Calculated properties

According to PBEsol+DMFT, TiNi₇ in P-6m2, #187 has a γ of 65.432 mJ/(mol K²).
According to r²SCAN+rVV10, amorphous Zn40Ga24Si21Sn15 oxide (remark: a learned potential made the glass) has a vibrational entropy at 300 K of 2.37 k_B per atom and a zero-point vibrational energy of 74.4 meV per atom.
According to a learned potential, harmonic, at constant volume, on a structure that the potential relaxed and DFT didn't, AgCdBeInTe₄ in I-4, #82 has a constant-volume heat capacity CV at 298 K (MLIP, harmonic approximation) of 188.0 J/(mol K).
At the r²SCAN+rVV10 level, PdF₄ in Cmce, #64 shows an energy above the convex hull of 77 meV per atom, an E_coh of 2.91 eV/atom, a density of states at the Fermi energy of 0.39 per eV per atom, a bare Sommerfeld coefficient of 4.55 mJ/(mol K²) and a ρ_calc of 5.21 g/cm3.
According to r2SCAN meta-GGA, Na3Tl5 in I4/mmm has an energy above the convex hull of 29 meV per atom, an E_coh of 1.82 eV/atom, a density of states at the Fermi energy of 0.45 per eV per atom, a bare Sommerfeld coefficient of 8.48 mJ/(mol K²), a ρ_calc of 8.17 g/cm3 and a heat of formation with spin-orbit effects included of -0.151 eV/atom.
At the PBEsol+DMFT level, HoFe₃B₂ in P6/mmm, #191 shows a γ of 40.980 mJ/(mol K²).
According to r2SCAN meta-GGA, Fr3KCd2F9 in P-3m1 has an energy above the convex hull of 2 meV per atom, a density of states at the Fermi energy of 0.28 per eV per atom, a bare Sommerfeld coefficient of 10.1 mJ/(mol K²), a ρ_calc of 6.21 g/cm3 and a heat of formation with spin-orbit effects included of -2.585 eV/atom.
According to PBEsol+DMFT, YCoAl₂ in Cmcm, #63 has a γ of 9.140 mJ/(mol K²).
According to PBEsol+DMFT, Co₂Pt₂NiAl in C2/m, #12 has a γ of 61.98 mJ/(mol K²).
At the r2SCAN meta-GGA level, TiNi2 in I4/mmm shows an energy above the convex hull of 68 meV per atom, an E_coh of 5.04 eV/atom, a density of states at the Fermi energy of 0.78 per eV per atom, a bare Sommerfeld coefficient of 5.49 mJ/(mol K²) and a ρ_calc of 7.52 g/cm3.
At the PET-OMAD-S (machine-learned potential) level, D022 TiAl3 in I4/mmm shows a frequency of the lowest Γ-point optical mode (negative values denote imaginary frequencies) of 200.6 cm^-1, a direction-averaged CLTE at 300 K of 13.30 10⁻⁶/K, a CTE perpendicular to c at 300 K of 12.21 10⁻⁶/K, a linear expansion coefficient α∥c at 300 K of 15.47 10⁻⁶/K, a macroscopic Grüneisen parameter at 300 K of 1.704 and a constant-pressure heat capacity at 300 K of 89.96 J/(mol K). Measurements on it find a linear thermal expansion coefficient of 10.65 10⁻⁶/K (293 to 1143 K), a linear thermal expansion coefficient of 14 10⁻⁶/K, a linear thermal expansion coefficient of 13.5 10⁻⁶/K and a heat capacity of 98.38 J/(mol K) (298 K).
At the r2SCAN meta-GGA level, Sc₄AgAl in C2/m, #12 shows an energy above the convex hull of 52 meV per atom, an E_coh of 4.00 eV/atom, a density of states at the Fermi energy of 0.63 per eV per atom, a bare Sommerfeld coefficient of 8.94 mJ/(mol K²) and a ρ_calc of 4.05 g/cm3.
At the r2SCAN meta-GGA level, Fe₄CoPtSi₂ in P-4m2, #115 shows an energy above the convex hull of 37 meV per atom, an E_coh of 5.13 eV/atom, a density of states at the Fermi energy of 0.21 per eV per atom, a bare Sommerfeld coefficient of 3.92 mJ/(mol K²), a ρ_calc of 9.44 g/cm3 and a heat of formation with spin-orbit effects included of -0.325 eV/atom.
At the first-order quasi-harmonic phonons in HSE06 (with r²SCAN's k-mesh correction) level, MgZn₂S₃ in Cmc2₁, #36 shows a HSE06-calculated bulk modulus in the Reuss approximation at T = 300 K of 67.3 GPa, a linear expansion coefficient α averaged over 300–1000 K with the HSE06 hybrid functional of 7.5 10⁻⁶/K, an orientationally averaged CLTE at T = 300 K calculated with HSE06 of 6.5 10⁻⁶/K, a HSE06 Grüneisen parameter γ at 300 K of 0.75, an isobaric molar heat capacity at 300 K using the HSE06 hybrid functional of 135.0 J/(mol K) and a HSE06 thermal pressure coefficient at 300 K of 1.33 MPa/K.
According to PBEsol+DMFT, Cr3Co in Pm-3n (-1.6% uniaxial strain along [001]) has a γ of 25.640 mJ/(mol K²).
According to PBEsol+DMFT, Fe₆BSi₂ in P-62m, #189 (+1.5% (0001) biaxial strain) has a γ of 199.80 mJ/(mol K²).